{"compound": "Hf₂TiN₃", "space_group": "C2/m, monoclinic", "method": "LAK", "volume of the conventional unit cell (Z = 4) [Å³]": 268.9}
{"compound": "V₄Ir₇Si₆", "space_group": "Im-3m, cubic", "method": "GGA-PBE", "volume of the conventional unit cell (34 atoms) [Å³]": 487.6}
{"compound": "orthorhombic NiSi", "space_group": "Pnma, orthorhombic", "method": "MACE-MPA-0 (machine-learned potential)", "volume of the conventional unit cell (Z = 4) [Å³]": 96.62}
{"compound": "Y2WO6", "space_group": "P2/c", "method": "r²SCAN", "volume of the conventional unit cell [Å³]": 447.8, "number of atoms in the cell": 36}
{"compound": "baddeleyite-type TiO₂", "space_group": "P2₁/c, monoclinic", "method": "PET-OMat-S (machine-learned potential)", "volume of the conventional unit cell (Z = 4) [Å³]": 119.7}
{"compound": "WMo₂S₆", "space_group": "P-6m2, hexagonal", "method": "rev-vdW-DF2", "volume of the conventional unit cell [Å³]": 166.0, "number of atoms in the cell": 9}
{"compound": "Ba5Cl2Br8", "space_group": "P4/n", "method": "GGA-PBE", "volume of the conventional unit cell [Å³]": 1126, "number of atoms in the cell": 30}
{"compound": "Y₆Mn₁₄Fe₉", "space_group": "Fm-3m, cubic", "method": "GGA-PBE", "volume of the conventional unit cell (Z = 4) [Å³]": 1688}
{"compound": "Ti₅Pt₄Pd", "space_group": "P4/mmm, tetragonal", "method": "r²SCAN", "volume of the conventional unit cell (10 atoms) [Å³]": 152.6, "volume per atom [Å³]": 15.26}
{"compound": "C₇H₄Cl₂O", "space_group": "P2₁, monoclinic", "method": "rVV10", "volume of the conventional unit cell [Å³]": 339.7, "number of atoms in the cell": 28, "volume per atom [Å³]": 12.13}
{"compound": "BaAl₂Sn₂", "space_group": "I4/mmm, tetragonal", "method": "rev-vdW-DF2", "volume of the conventional unit cell [Å³]": 289.4, "number of atoms in the cell": 10, "volume per atom [Å³]": 28.94}
{"compound": "LaZnFeO₄", "space_group": "R3m, rhombohedral", "method": "GGA-PBEsol", "volume of the conventional unit cell (hexagonal axes, Z = 3) [Å³]": 282.0}
{"compound": "Cs2RhClBr5", "space_group": "I4mm", "method": "PET-OMat-S (machine-learned potential)", "volume of the conventional unit cell (18 atoms) [Å³]": 646.0, "volume per atom [Å³]": 35.89}
{"compound": "W₃TiS₆Te₂", "space_group": "Imm2, orthorhombic", "method": "HSE06+D3(BJ)", "volume of the conventional unit cell (Z = 2) [Å³]": 446.6}
{"compound": "CN₂OSe₂", "space_group": "P2₁2₁2₁, orthorhombic", "method": "rev-vdW-DF2", "volume of the conventional unit cell [Å³]": 435.3, "number of formula units Z": 4}
{"compound": "LiZnAcF6", "space_group": "P312", "method": "r²SCAN", "volume of the conventional unit cell [Å³]": 125.4, "number of formula units Z": 1}
{"compound": "Sr₂Ir₄InSn₃", "space_group": "P-4m2, tetragonal", "method": "r²SCAN", "volume of the conventional unit cell [Å³]": 222.0, "number of formula units Z": 1, "volume per atom [Å³]": 22.20}
{"compound": "hcp Sc", "space_group": "P6₃/mmc, hexagonal", "method": "r²SCAN", "volume of the conventional unit cell [Å³]": 49.95, "number of atoms in the cell": 2}
{"compound": "ScCo₃B₂", "space_group": "P6/mmm, hexagonal", "method": "AM05", "volume of the conventional unit cell [Å³]": 59.31, "number of formula units Z": 1}
{"compound": "ordered Ba₀.₅Ca₀.₅SiO₃", "space_group": "C2/c, monoclinic", "method": "r²SCAN", "volume of the conventional unit cell (40 atoms) [Å³]": 546.0}
{"compound": "natisite-type Li₂VSiO₅", "method": "GGA-PBEsol", "volume of the conventional unit cell [Å³]": 178.6, "number of formula units Z": 2}
{"compound": "RuSe₂", "space_group": "Pa-3, cubic", "method": "revTPSS", "volume of the conventional unit cell [Å³]": 209.9, "number of atoms in the cell": 12}
{"compound": "BaPt₄", "space_group": "R-3m, rhombohedral", "method": "r²SCAN", "volume of the conventional unit cell (hexagonal axes) [Å³]": 1778, "number of formula units Z": 18, "volume per atom [Å³]": 19.76}
{"compound": "TaNbMo₂", "space_group": "Cmm2, orthorhombic", "method": "r²SCAN", "volume of the conventional unit cell [Å³]": 133.8, "number of formula units Z": 2}
{"compound": "Cr2S2O9", "space_group": "Fdd2", "method": "PBE+U", "volume of the conventional unit cell (Z = 8) [Å³]": 1423}
{"compound": "TiCu₃Al₂", "space_group": "P6₃/mmc, hexagonal", "method": "EAM (force field)", "remark": "doubtful: it relaxed to a cell whose proportions differ from the given one's by over 8%", "volume of the conventional unit cell [Å³]": 176.8, "number of formula units Z": 2, "volume per atom [Å³]": 14.73}
{"compound": "Rb₂CuSb", "space_group": "Cmcm, orthorhombic", "method": "HSEsol", "volume of the conventional unit cell [Å³]": 563.5, "number of formula units Z": 4}
{"compound": "Rb₂Ca₂USe₆", "space_group": "C2/m, monoclinic", "method": "r2SCAN+rVV10", "volume of the conventional unit cell [Å³]": 718.1, "number of atoms in the cell": 22}
{"compound": "AgTeO2F", "space_group": "P21/m", "method": "r2SCAN+rVV10", "volume of the conventional unit cell [Å³]": 156.1, "number of formula units Z": 2}
{"compound": "TiNb₂Mo₂N₅", "space_group": "P3m1, trigonal", "method": "GGA-PBEsol", "volume of the conventional unit cell (10 atoms) [Å³]": 101.2}
{"compound": "ZrZnAl₂", "space_group": "P4/mmm, tetragonal", "method": "PET-OMAD-S (machine-learned potential)", "volume of the conventional unit cell (Z = 1) [Å³]": 65.89}
{"compound": "Ba₃LaNb₂O₉", "space_group": "P-3m1, trigonal", "method": "r²SCAN", "volume of the conventional unit cell (Z = 1) [Å³]": 234.0}